Calculated properties

SrAuZn2In [I4mm] by r2SCAN -> width of hyperbolic range 0.00 eV, mean interband ε2 from 800 to 2500 nm 28
Ca3InGa [Cmcm] by r2SCAN -> width of hyperbolic range 0.00 eV, mean interband ε2 from 800 to 2500 nm 26
Ca3 Mg4 [I4/mmm] by r2SCAN -> width of hyperbolic range 0.00 eV, mean interband ε2 from 800 to 2500 nm 32
YScPd2Al4 [Amm2] by r2SCAN -> width of hyperbolic range 0.00 eV, mean interband ε2 from 800 to 2500 nm 30
Ca3Ni6SiB2 [R-3m] by r2SCAN -> width of hyperbolic range 0.00 eV, mean interband ε2 from 800 to 2500 nm 40
Ga2 Ir5 La2 [R-3m] by r2SCAN -> width of hyperbolic range 0.00 eV, mean interband ε2 from 800 to 2500 nm 58
La3 Sc1 Zn4 [P4/mmm] by r2SCAN -> width of hyperbolic range 0.00 eV, mean interband ε2 from 800 to 2500 nm 43
Au3GaSi [Cmcm] by r2SCAN -> width of hyperbolic range 0.00 eV, mean interband ε2 from 800 to 2500 nm 23